Simulation summary

[r²SCAN] La4ScZn (P4/mmm): E_above_hull = 55 meV atom⁻¹, E_coh = 3.62 eV atom⁻¹, density of states at the Fermi energy = 1.03 per eV per atom, Sommerfeld parameter γ from the bare DOS at E_F = 14.52 mJ/(mol K²), ρ = 5.75 g/cm3
[r²SCAN] Pt2ZnIn2 (Immm): E_above_hull = 60 meV atom⁻¹, E_coh = 4.08 eV atom⁻¹, density of states at the Fermi energy = 0.30 per eV per atom, Sommerfeld parameter γ from the bare DOS at E_F = 3.60 mJ/(mol K²), ρ = 12.46 g/cm3, spin-orbit-corrected formation energy per atom = -0.531 eV atom⁻¹
[r²SCAN] Sc3PdSe (Cmcm): E_above_hull = 84 meV atom⁻¹, E_coh = 4.79 eV atom⁻¹, density of states at the Fermi energy = 0.59 per eV per atom, Sommerfeld parameter γ from the bare DOS at E_F = 6.95 mJ/(mol K²), ρ = 5.00 g/cm3
[r²SCAN+rVV10] TaNiTe2 (Pmna): E_above_hull = 0.0 meV atom⁻¹, E_coh = 4.98 eV atom⁻¹, density of states at the Fermi energy = 0.41 per eV per atom, Sommerfeld parameter γ from the bare DOS at E_F = 3.92 mJ/(mol K²), ρ = 9.07 g/cm3, spin-orbit-corrected formation energy per atom = -0.413 eV atom⁻¹
[r²SCAN] Ca2Au3ZnGe4 (P-4m2): E_above_hull = 63 meV atom⁻¹, E_coh = 3.60 eV atom⁻¹, density of states at the Fermi energy = 0.31 per eV per atom, Sommerfeld parameter γ from the bare DOS at E_F = 7.3 mJ/(mol K²), ρ = 8.51 g/cm3, spin-orbit-corrected formation energy per atom = -0.474 eV atom⁻¹
[r²SCAN] La3Ni3Ru (C2/m): E_above_hull = 75 meV atom⁻¹, E_coh = 4.79 eV atom⁻¹, density of states at the Fermi energy = 0.76 per eV per atom, Sommerfeld parameter γ from the bare DOS at E_F = 12.60 mJ/(mol K²), ρ = 7.53 g/cm3
[r²SCAN] Sc3MgN (Pm): E_above_hull = 61 meV atom⁻¹, E_coh = 4.56 eV atom⁻¹, density of states at the Fermi energy = 0.59 per eV per atom, Sommerfeld parameter γ from the bare DOS at E_F = 7.00 mJ/(mol K²), ρ = 3.03 g/cm3
[r²SCAN] CaMg5As4 (P-3m1): lattice vibrational entropy at 50 K = 25 J/(mol K), lattice vibrational entropy at 100 K = 94 J/(mol K), lattice vibrational entropy at 200 K = 220 J/(mol K), lattice vibrational entropy at 298 K = 308 J/(mol K), lattice vibrational entropy at 600 K = 475 J/(mol K), lattice vibrational entropy at 1000 K = 601 J/(mol K)
[r²SCAN] AgAu2Zn (P4/mmm): E_above_hull = 0.0 meV atom⁻¹, E_coh = 2.96 eV atom⁻¹, density of states at the Fermi energy = 0.25 per eV per atom, Sommerfeld parameter γ from the bare DOS at E_F = 2.40 mJ/(mol K²), ρ = 14.27 g/cm3, spin-orbit-corrected formation energy per atom = -0.164 eV atom⁻¹
[r²SCAN] SrPd3P (P4/nmm): E_above_hull = 12 meV atom⁻¹, E_coh = 4.34 eV atom⁻¹, density of states at the Fermi energy = 0.46 per eV per atom, Sommerfeld parameter γ from the bare DOS at E_F = 5.40 mJ/(mol K²), ρ = 7.83 g/cm3
[r²SCAN] TiTaW6 (P4/mmm): E_above_hull = 28 meV atom⁻¹, E_coh = 7.63 eV atom⁻¹, density of states at the Fermi energy = 0.53 per eV per atom, Sommerfeld parameter γ from the bare DOS at E_F = 9.92 mJ/(mol K²), ρ = 17.24 g/cm3, spin-orbit-corrected formation energy per atom = -0.063 eV atom⁻¹
[PBEsol+DMFT] VPt5 (Cmmm), lattice fixed to that of TiPt5: γ_el = 30.090 mJ/(mol K²)
[r²SCAN+rVV10] amorphous Si19.9B14.8Li2.2O63.1 (remark: a learned potential made the glass): S_vib(300 K) = 1.66 k_B per atom, zero point energy E_ZP = 114 meV atom⁻¹
[r²SCAN+U+rVV10] Hg2V3Cl8 (C2/m): E_above_hull = 118 meV atom⁻¹, density of states at the Fermi energy = 0.46 per eV per atom, Sommerfeld parameter γ from the bare DOS at E_F = 14.0 mJ/(mol K²), ρ = 3.85 g/cm3, spin-orbit-corrected formation energy per atom = -1.202 eV atom⁻¹
[r²SCAN] Y2Al (I4/mmm): E_above_hull = 55 meV atom⁻¹, E_coh = 4.22 eV atom⁻¹, density of states at the Fermi energy = 0.72 per eV per atom, Sommerfeld parameter γ from the bare DOS at E_F = 5.10 mJ/(mol K²), ρ = 4.19 g/cm3; vs experiment: Y2Al (Pnma): density = 4.344 g/cm³ (X-ray density)
[r²SCAN] Pt9Ga3B4 (P-62c): E_above_hull = 0.0 meV atom⁻¹, E_coh = 5.71 eV atom⁻¹, density of states at the Fermi energy = 0.28 per eV per atom, Sommerfeld parameter γ from the bare DOS at E_F = 10.7 mJ/(mol K²), ρ = 15.45 g/cm3, spin-orbit-corrected formation energy per atom = -0.405 eV atom⁻¹